| crystal | symmetry | method | result |
|---|---|---|---|
| ZrMoO5 | Pm, No. 6 | DFT-LDA | unit cell volume 91.59 Å³; number of formula units Z 1 |
| LuPd2Ag2 | Cmmm, No. 65 | DFT (PBEsol) | volume of the conventional unit cell 336.4 Å³; number of formula units Z 4; volume per atom 16.82 Å³ |
| InCrS2 | R3m, No. 160 | r2SCAN+rVV10 | volume of the unit cell (hexagonal axes, 12 atoms) 236.0 Å³; volume per atom 19.67 Å³ |
| Ni4InGaSn2 | Pmmm, No. 47 | DFT (PBEsol) | cell volume 116.5 Å³; number of atoms in the cell 8 |